First-principles data

We ran PET-MAD-S 1.6 (machine-learned potential) on SbGaAs₂ (P4̄m2, No. 115) and found that its conventional cell volume (4 atoms) is 111.9 Å³.
When Ru₃Ta₂ (I4/mmm, No. 139) is calculated with PBEsol, the volume of the unit cell is 153.3 Å³ and the number of atoms in the cell is 10.
When IrPaNa₂O₆ (C2/m, No. 12) is calculated with r2SCAN, the unit cell volume (Z = 2) is 258.0 Å³.
When CuSe (copper(II) selenide) (P6₃mc, No. 186) is calculated with revTPSS, the cell volume (Z = 2) is 79.62 Å³.